Computed values

At the LDA (VWN) level, tetragonal NiPtAl2 intermetallic [#123] (+1.5% shear strain between [100] and [001]) shows a density of states within about 0.2 eV of the Fermi level of 0.414 states/eV per atom and a mean Fermi velocity of 6.638 10⁵ m/s. At the r²SCAN with HSE06 band edges level, Li incorporated on the Sr sublattice in orthorhombic SrTeO4 (strontium tellurate) [#60] shows an emission width at 300 K (electron capture at charge 0) of 0.75 eV. According to BLYP, cubic MgHfIrZn intermetallic [#216] has a lowest optical phonon at the zone centre (negative if imaginary) of 92.74 cm⁻¹. According to PBEsol, LaNi2As2 [I4/mmm] (-0.75% biaxial strain in the (001) plane) has a lowest optical phonon at the zone centre (negative if imaginary) of 13.94 cm⁻¹.